At the r²SCAN level, Cs2MgSnS4 (space group I-42m) shows a bulk modulus K of 24 GPa.

At the r²SCAN level, C14 Laves phase KAg2 shows a CIELAB lightness L* of 82, a CIELAB a* of -3, a CIELAB b* of -2 and a colour coordinate C* (CIELAB) of 4.

According to r²SCAN, YZnGe (space group P63/mmc) has an a-axis resistivity at 300 K of 25 micro-ohm cm and a resistivity parallel to c at 300 K of 59 micro-ohm cm.

According to r²SCAN, BaOsF6 (space group R-3) has a hull distance of 0.0 meV atom⁻¹, a cohesive energy of 4.76 eV atom⁻¹, a crystallographic density D_x of 6.39 g/cm^3 and a formation energy E_f calculated with spin–orbit coupling (SOC) of -2.830 eV atom⁻¹.

At the HSE level, O vacancy in K2ZrGe2O7 (space group C2/c) (site 4e at 0 0.14 0.25) shows a (+2/0) transition level above the valence band of 2.83 eV and a (+2/0) transition level below the conduction band of 3.11 eV.

According to HSE, the B_{Mg}–B_{Mg} complex in periclase (MgO) has a (+2/0) transition level above the valence band of 3.72 eV, a (+2/0) transition level below the conduction band of 2.82 eV, a (0/-1) acceptor level above the valence band of 6.30 eV and a (0/-1) acceptor level below the conduction band of 0.24 eV.

At the r²SCAN level, HfMnAs (space group Pnma) shows a bulk modulus K of 134 GPa.

According to HSE, Cs2NaVBr6 (space group Fm-3m) has a maximum absolute local magnetic moment on V (atomic-sphere integration) of 1.84 Bohr magnetons.

At the r²SCAN level, MnFe4SiB2 (space group I4/mcm) shows an ε_1 at 633 nm of -1.7 and an absorptive part ε_2 of the complex permittivity for 633 nm light of 22.

According to r2SCAN with spin–orbit coupling, TaFePt6 (space group P4/mmm) has a μ_orb of Fe (spins ∥ c) of 0.027 Bohr magnetons and a local orbital moment on Fe for spin quantisation along the a axis of 0.058 Bohr magnetons.

According to r2SCAN+rVV10, IrPt3 (space group Pmmm) (remark: doubtful: it includes the strain energy of another functional's geometry) has a ΔH_f of 0.1 eV atom⁻¹.

According to r2SCAN+rVV10 shifted to the HSE06 gap, Na3Ce3ThS8 (space group R-3m) has an index of refraction at 589 nm for light polarized perpendicular to the c-axis of 2.19 and a refractive index along the c axis at 589 nm of 2.03.

According to PET-OMat-S (machine-learned potential), Ti2Ru3Al (space group P4/mmm) has a lowest zone-center optical phonon frequency (negative if imaginary) of 113.0 cm-1.

According to r²SCAN, Cu6Zn (space group R-3) has a copper electric field gradient (V_zz) of 0.83 ×10²¹ V/m², an EFG asymmetry parameter η at the Cu site of 0.53, a Cu quadrupolar coupling magnitude of 4.39 MHz, a highest-frequency Cu NQR line of 2.30 MHz, a zinc electric field gradient (V_zz) of 0.93 ×10²¹ V/m² and an EFG asymmetry parameter η at the Zn site of 0.00.

At the r2SCAN with HSE06 band edges level, a Ho-for-Ag substitution in tetragonal AgCuIn<sub>2</sub>S<sub>4</sub> (space group I-42m) (remark: further charges may be stable; 4f levels left out) shows a (+2/+1) double donor level above the valence band of 1.02 eV, a (+2/+1) double donor level below the conduction band of 0.06 eV, a (+1/0) donor level above the valence band of 1.07 eV and a (+1/0) donor level below the conduction band of 0.01 eV.

According to r²SCAN, Ba2In6Sn (space group P-3m1) has a CIELAB lightness L* of 82, a CIELAB a* of 4, a CIELAB b* of -2 and a colour coordinate C* (CIELAB) of 5.